DFT results

r2SCAN+rVV10 run on SrBi2Cu2O4Te2 in I4/mmm, No. 139 finished: field gradient Vzz (Sr) = -8.59 ×10²¹ V/m², field gradient's asymmetry (Sr) = 0.00, quadrupole coupling size (Sr) = 63.3 MHz, highest NQR line (Sr) = 10.6 MHz, field gradient Vzz (Bi) = -26.3 ×10²¹ V/m², field gradient's asymmetry (Bi) = 0.00
r2SCAN+U run on TlPu2O6 in P312 finished: field gradient Vzz (Tl) = 7.38 ×10²¹ V/m², field gradient's asymmetry (Tl) = 0.00, field gradient Vzz (O) = 5.70 ×10²¹ V/m², field gradient's asymmetry (O) = 0.70, quadrupole coupling size (O) = 3.53 MHz, highest NQR line (O) = 0.981 MHz
r²SCAN run on Sr2CoAuN in P4/mmm finished: field gradient Vzz (Sr) = -11.3 ×10²¹ V/m², field gradient's asymmetry (Sr) = 0.40, quadrupole coupling size (Sr) = 83.5 MHz, highest NQR line (Sr) = 13.7 MHz, field gradient's asymmetry (Co) = 0.00
r²SCAN run on SrCaNi4Sn2 in P-6m2 finished: field gradient Vzz (Sr) = -8.64 ×10²¹ V/m², field gradient's asymmetry (Sr) = 0.00, quadrupole coupling size (Sr) = 63.7 MHz, highest NQR line (Sr) = 10.6 MHz, field gradient Vzz (Ca) = -3.56 ×10²¹ V/m², field gradient's asymmetry (Ca) = 0.00
r²SCAN run on La2Pd4InSb3 in P-4m2, No. 115 finished: field gradient Vzz (La) = -4.33 ×10²¹ V/m², field gradient's asymmetry (La) = 0.92, quadrupole coupling size (La) = 21.6 MHz, highest NQR line (La) = 4.21 MHz, field gradient Vzz (In) = -11.6 ×10²¹ V/m², field gradient's asymmetry (In) = 0.00
r²SCAN run on LaMgCuGa2 in I-4m2, No. 119 finished: field gradient Vzz (Ga) = 2.46 ×10²¹ V/m², field gradient's asymmetry (Ga) = 1, quadrupole coupling size (Ga) = 10.2 MHz, highest NQR line (Ga) = 5.86 MHz
r²SCAN run on Li2CdGeS4 in Pmn21 finished: field gradient Vzz (Ge) = -0.192 ×10²¹ V/m², field gradient's asymmetry (Ge) = 0.26, quadrupole coupling size (Ge) = 0.909 MHz, highest NQR line (Ge) = 0.151 MHz
r²SCAN run on Cu2(CH4N2S)(CN)2 in P21, No. 4 finished: field gradient Vzz (S) = 20.5 ×10²¹ V/m², field gradient's asymmetry (S) = 0.23, quadrupole coupling size (S) = 34.4 MHz, highest NQR line (S) = 17.4 MHz
r²SCAN run on VMoMnFeAl in R3m, No. 160 finished: field gradient Vzz (V) = 0.91 ×10²¹ V/m², field gradient's asymmetry (V) = 0.00, quadrupole coupling size (V) = 1.15 MHz, highest NQR line (V) = 0.246 MHz, field gradient Vzz (Mo) = -0.43 ×10²¹ V/m², field gradient's asymmetry (Mo) = 0.00
r2SCAN+rVV10 run on LiUO2(AsO4)·4H2O in P4/n finished: field gradient Vzz (Li) = 0.098 ×10²¹ V/m², field gradient's asymmetry (Li) = 0.00, quadrupole coupling size (Li) = 0.095 MHz, highest NQR line (Li) = 0.047 MHz, field gradient Vzz (U) = 94.4 ×10²¹ V/m², field gradient's asymmetry (U) = 0.00
r²SCAN run on Th2CoAu in P21/m finished: field gradient Vzz (Co) = 2.85 ×10²¹ V/m², field gradient's asymmetry (Co) = 0.90, quadrupole coupling size (Co) = 29.0 MHz, highest NQR line (Co) = 5.67 MHz
r2SCAN+rVV10 run on C13H12N4O3S in P21/m, No. 11 finished: field gradient Vzz (S) = 16.5 ×10²¹ V/m², field gradient's asymmetry (S) = 0.55, quadrupole coupling size (S) = 27.7 MHz, highest NQR line (S) = 14.5 MHz
r2SCAN+rVV10 run on RbLaZnS3 in Cmcm, No. 63 finished: field gradient Vzz (Rb) = -0.60 ×10²¹ V/m², field gradient's asymmetry (Rb) = 0.31, quadrupole coupling size (Rb) = 1.93 MHz, highest NQR line (Rb) = 0.982 MHz, field gradient Vzz (La) = 8.28 ×10²¹ V/m², field gradient's asymmetry (La) = 0.15
r²SCAN run on ordered Ba0.125Sr0.5Ca0.375 in P4/nmm, No. 129 finished: field gradient Vzz (Ba) = 0.79 ×10²¹ V/m², field gradient's asymmetry (Ba) = 0.01, quadrupole coupling size (Ba) = 4.49 MHz, highest NQR line (Ba) = 2.24 MHz
r²SCAN run on Hf2Rh3Zn2 in C2/m, No. 12 finished: field gradient Vzz (Hf) = 17.6 ×10²¹ V/m², field gradient's asymmetry (Hf) = 0.14, quadrupole coupling size (Hf) = 1435 MHz, highest NQR line (Hf) = 307 MHz, field gradient Vzz (Zn) = -5.66 ×10²¹ V/m², field gradient's asymmetry (Zn) = 0.59
r²SCAN run on TlHg3F7 in C2/m finished: field gradient Vzz (Tl) = 13.3 ×10²¹ V/m², field gradient's asymmetry (Tl) = 0.78
r²SCAN run on BaPdZn6 in P4/mmm, No. 123 finished: field gradient Vzz (Ba) = -1.39 ×10²¹ V/m², field gradient's asymmetry (Ba) = 0.00, quadrupole coupling size (Ba) = 7.90 MHz, highest NQR line (Ba) = 3.95 MHz, field gradient Vzz (Pd) = 1.95 ×10²¹ V/m², field gradient's asymmetry (Pd) = 0.00
r²SCAN run on Y3Mg3Pd2Cu in P-62m, No. 189 finished: field gradient Vzz (Pd) = 8.36 ×10²¹ V/m², field gradient's asymmetry (Pd) = 0.00, quadrupole coupling size (Pd) = 133 MHz, highest NQR line (Pd) = 40.0 MHz, field gradient Vzz (Cu) = 0.43 ×10²¹ V/m², field gradient's asymmetry (Cu) = 0.00
r²SCAN run on BaPtSbO6 in P312, No. 149 finished: field gradient Vzz (Ba) = -13.5 ×10²¹ V/m², field gradient's asymmetry (Ba) = 0.19, quadrupole coupling size (Ba) = 77.1 MHz, highest NQR line (Ba) = 38.8 MHz, field gradient Vzz (Sb) = 9.13 ×10²¹ V/m², field gradient's asymmetry (Sb) = 0.25
r2SCAN+rVV10 run on (C4H8O2S2)(C4H6O4) in P-1, No. 2 finished: field gradient Vzz (S) = -19.6 ×10²¹ V/m², field gradient's asymmetry (S) = 0.39, quadrupole coupling size (S) = 33.0 MHz, highest NQR line (S) = 16.9 MHz
r²SCAN run on FeInZrSe3 in Cmcm, No. 63 finished: field gradient Vzz (Fe) = 3.24 ×10²¹ V/m², field gradient's asymmetry (Fe) = 0.16, field gradient Vzz (In) = 1.69 ×10²¹ V/m², field gradient's asymmetry (In) = 0.44, quadrupole coupling size (In) = 31.5 MHz, highest NQR line (In) = 5.17 MHz
r²SCAN run on Ba2Cu3GaSn4 in P-4m2, No. 115 finished: field gradient Vzz (Ba) = -4.36 ×10²¹ V/m², field gradient's asymmetry (Ba) = 1, quadrupole coupling size (Ba) = 24.9 MHz, highest NQR line (Ba) = 14.4 MHz, field gradient Vzz (Ga) = -4.21 ×10²¹ V/m², field gradient's asymmetry (Ga) = 0.00
r2SCAN+rVV10 run on K2Na3TlCl6 in C2/m finished: field gradient Vzz (K) = -1.27 ×10²¹ V/m², field gradient's asymmetry (K) = 0.06, quadrupole coupling size (K) = 1.85 MHz, highest NQR line (K) = 0.927 MHz, field gradient Vzz (Tl) = -5.01 ×10²¹ V/m², field gradient's asymmetry (Tl) = 0.34
r²SCAN run on Ti4CoGe in P4/mcc, No. 124 finished: field gradient Vzz (Ti) = 1.96 ×10²¹ V/m², field gradient's asymmetry (Ti) = 0.24, quadrupole coupling size (Ti) = 11.7 MHz, highest NQR line (Ti) = 2.49 MHz, field gradient Vzz (Co) = -2.62 ×10²¹ V/m², field gradient's asymmetry (Co) = 0.00
r2SCAN+rVV10 run on C44H28LiN4 in P-1, No. 2 finished: field gradient Vzz (Li) = 0.44 ×10²¹ V/m², field gradient's asymmetry (Li) = 0.12, quadrupole coupling size (Li) = 0.430 MHz, highest NQR line (Li) = 0.215 MHz
r²SCAN run on ScRh3Si2 in Imma, No. 74 finished: field gradient Vzz (Sc) = -2.16 ×10²¹ V/m², field gradient's asymmetry (Sc) = 0.09, quadrupole coupling size (Sc) = 11.5 MHz, highest NQR line (Sc) = 2.46 MHz, field gradient Vzz (Si) = -3.92 ×10²¹ V/m², field gradient's asymmetry (Si) = 0.55
r²SCAN run on LaNiPdSb2 in P4/nmm, No. 129 finished: field gradient Vzz (La) = 3.19 ×10²¹ V/m², field gradient's asymmetry (La) = 0.00, quadrupole coupling size (La) = 15.9 MHz, highest NQR line (La) = 3.40 MHz, field gradient Vzz (Ni) = -0.83 ×10²¹ V/m², field gradient's asymmetry (Ni) = 0.00
r²SCAN run on La2YRh4Ga3 in P-4m2, No. 115 finished: field gradient Vzz (La) = -4.54 ×10²¹ V/m², field gradient's asymmetry (La) = 0.44, quadrupole coupling size (La) = 22.6 MHz, highest NQR line (La) = 4.75 MHz, field gradient Vzz (Y) = 7.83 ×10²¹ V/m², field gradient's asymmetry (Y) = 0.00
r²SCAN run on V2Zn2Ga in Cmcm finished: field gradient Vzz (Ga) = -8.67 ×10²¹ V/m², field gradient's asymmetry (Ga) = 0.13, quadrupole coupling size (Ga) = 35.8 MHz, highest NQR line (Ga) = 18.0 MHz
r2SCAN+U run on PdF2-type nickel(II) fluoride finished: field gradient Vzz (Ni) = 0.22 ×10²¹ V/m², field gradient's asymmetry (Ni) = 0.35, quadrupole coupling size (Ni) = 0.868 MHz, highest NQR line (Ni) = 0.443 MHz, field gradient Vzz (F) = -9.51 ×10²¹ V/m², field gradient's asymmetry (F) = 0.04
r²SCAN run on Nb4Cr2Si5 in Ibam finished: field gradient Vzz (Cr) = 2.34 ×10²¹ V/m², field gradient's asymmetry (Cr) = 0.23, quadrupole coupling size (Cr) = 8.49 MHz, highest NQR line (Cr) = 4.29 MHz
r²SCAN run on Ti3Zn2Al in P4/mmm, No. 123 finished: field gradient Vzz (Zn) = -5.02 ×10²¹ V/m², field gradient's asymmetry (Zn) = 0.09, quadrupole coupling size (Zn) = 14.8 MHz, highest NQR line (Zn) = 4.44 MHz, field gradient Vzz (Al) = -2.52 ×10²¹ V/m², field gradient's asymmetry (Al) = 0.05